First-principles data

lead metaniobate (space group C2/c, monoclinic); G₀W₀@r²SCAN, with spin-orbit coupling where it matters, averaged at 300 K, over all directions; direction-averaged hole mass from G0W0 2.65 m0